Q: What does HSEsol give for Hg₁₂BiCs₁₂Sb₁₁Se₃₆ (Cm)?
A: The cell volume V (Z = 2) is 4589 Å³.

Task: estimate the PET-OMAD-S (machine-learned potential) result for Ta6C5Si (C2/m).
Answer: cell volume (Z = 2) 284.9 Å³

Task: estimate the DFT-PBE result for B2 MoW.
Answer: unit cell volume (2 atoms) 31.91 Å³

Task: estimate the SevenNet-0 (machine-learned potential) result for Zr₃BaO₆ (P4/mmm).
Answer: unit cell volume 145.9 Å³ and number of atoms in the cell 10

Task: estimate the HSE06+D3 result for Al₂TeS₄ (I4/m).
Answer: volume of the unit cell (14 atoms) 301.7 Å³

Task: estimate the PBE+D3(BJ) result for InB7N8 (P-6m2).
Answer: unit cell volume 172.2 Å³, number of atoms in the cell 16 and volume per atom 10.76 Å³

Task: estimate the DFT-r2SCAN result for CuAg₂SbSe₄ (I-4).
Answer: cell volume (Z = 2) 413.0 Å³

Task: estimate the DFT-PBEsol result for Hg₂Pb₂S₃Se (R3m).
Answer: volume of the conventional unit cell (hexagonal axes) 564.5 Å³ and number of formula units Z 3

Q: What does DFT-r2SCAN give for CdNaI₃ (R-3)?
A: The volume of the unit cell (hexagonal axes) is 1105 Å³ and the number of atoms in the cell is 30.

Task: estimate the DFT (LDA) result for Hf₅SiN₈ (F-43m).
Answer: cell volume 669.2 Å³ and number of atoms in the cell 56

Q: What does PET-OMat-S (machine-learned potential) give for PdFeCaSi₂ (I-4m2)?
A: The unit cell volume (Z = 2) is 163.8 Å³ and the volume per atom is 16.38 Å³.

Q: What does PBE+D3(BJ) give for Sn₅Cd₃O₈ (Imm2)?
A: The conventional cell volume (32 atoms) is 550.3 Å³.

Task: estimate the DFT-PBE result for Pt₂Re (I4/mmm).
Answer: volume of the unit cell (Z = 2) 91.74 Å³

Q: What does M06-SX give for IrWTa₂ (Fm-3m)?
A: The conventional cell volume is 263.6 Å³ and the number of atoms in the cell is 16.

Q: What does PBEsol+U give for lithium aluminum disulfide (LiAlS₂) (R-3m)?
A: The volume of the unit cell (hexagonal axes, 12 atoms) is 230.8 Å³.

Q: What does DFT-r2SCAN give for Ti₃S₄ (P6₃/m)?
A: The volume of the conventional unit cell is 265.3 Å³ and the number of formula units Z is 2.

Q: What does DFT-PBEsol give for bcc antimony?
A: The unit-cell volume is 51.83 Å³ and the number of atoms in the cell is 2.

Task: estimate the MACE-MPA-0 (machine-learned potential) result for Al₄GaSb₅ (I-4m2).
Answer: cell volume 597.5 Å³ and number of formula units Z 2

Q: What does MACE-MPA-0 (machine-learned potential) give for NbTaLi₂O₆ (Pmm2)?
A: The volume of the unit cell (10 atoms) is 130.0 Å³ and the volume per atom is 13.00 Å³.

Q: What does MACE-MPA-0 (machine-learned potential) give for TiLuSO₆ (P312)?
A: The volume of the conventional unit cell (9 atoms) is 97.11 Å³.

Q: What does DFT (LDA) give for VNbNa₂S₄ (P-6m2)?
A: The cell volume (Z = 1) is 131.1 Å³ and the volume per atom is 16.38 Å³.

Q: What does DFT-r2SCAN give for InY₂ (P6₃/mmc)?
A: The unit cell volume is 170.6 Å³, the number of atoms in the cell is 6 and the volume per atom is 28.43 Å³.

Q: What does DFT-PBEsol give for SiSn (I-4)?
A: The volume of the unit cell is 530.6 Å³ and the number of formula units Z is 10.

Q: What does DFT (LDA) give for Cu₂MoMg (P4/mmm)?
A: The cell volume is 53.68 Å³, the number of atoms in the cell is 4 and the volume per atom is 13.42 Å³.

Task: estimate the DFT-PBEsol result for GaFeMnV (P4₂/mmc).
Answer: cell volume 91.85 Å³ and number of atoms in the cell 8

Q: What does DFT-r2SCAN give for barium molybdate (BaMoO₄) (P2₁/m)?
A: The unit cell volume (12 atoms) is 206.3 Å³.

Q: What does vdW-DF give for Ti4C3O (Cmmm)?
A: The volume of the unit cell is 167.3 Å³, the number of formula units Z is 2 and the volume per atom is 10.45 Å³.

Task: estimate the DFT-r2SCAN result for strontium pyroborate (Sr₂B₂O₅) (P-1).
Answer: unit cell volume (Z = 2) 252.4 Å³

Q: What does HSE06+D3(BJ) give for AgSbAsF₁₂ (P1)?
A: The volume of the unit cell is 213.3 Å³, the number of formula units Z is 1 and the volume per atom is 14.22 Å³.

Task: estimate the DFT-r2SCAN result for aluminium tantalate (AlTaO₄) (P2₁).
Answer: unit-cell volume 117.9 Å³, number of atoms in the cell 12 and volume per atom 9.826 Å³

Q: What does r²SCAN+rVV10 give for Sr12O11 (P4/mmm)?
A: The unit-cell volume is 414.0 Å³, the number of formula units Z is 1 and the volume per atom is 18.00 Å³.

Task: estimate the r²SCAN+rVV10 result for Zn₃Co (I4/mmm).
Answer: conventional cell volume (16 atoms) 199.5 Å³